Simulation summary

PBEsol+DMFT gives a (110) film of MoMnAs (thickness: approx. 8 Å, indexing: ordered cell) a coefficient of the T-linear term in the electronic heat capacity of 14.394 mJ/(mol K²).
PBEsol+DMFT gives MoAg₂ [Cmcm, No. 63] a coefficient of the T-linear term in the electronic heat capacity of 9.846 mJ/(mol K²).